Simulation summary

AgMg2AlTe4 [I-42m], carriers: electrons
functional: PBEsol, with HSE06's band energies
electron mobility from full matrix elements, along the best axis: 670 cm²/(V s)
electron mobility in the basal plane, where the crystal is tetragonal, trigonal or hexagonal: 670 cm²/(V s)
electron mobility along c, where the crystal is tetragonal, trigonal or hexagonal: 650 cm²/(V s)
weighted electron mobility, the mobility times the density-of-states mass to the power 3/2: 47 cm²/(V s)
momentum relaxation time of electrons: 68 fs
size of the Seebeck coefficient with 10¹⁸ electrons per cm³, by that model: 240 μV/K

Cd2SnO4 [Pbam], carriers: electrons
functional: PBEsol, with HSE06's band energies
electron mobility from full matrix elements, along the best axis: 410 cm²/(V s)
weighted electron mobility, the mobility times the density-of-states mass to the power 3/2: 32 cm²/(V s)
momentum relaxation time of electrons: 42 fs
size of the Seebeck coefficient with 10¹⁸ electrons per cm³, by that model: 240 μV/K
acoustic phonons' share of the electrons' resistance, to the nearest 5%: 0.00 %
electrons' density-of-states mass on HSE06's bands: 0.20 mₑ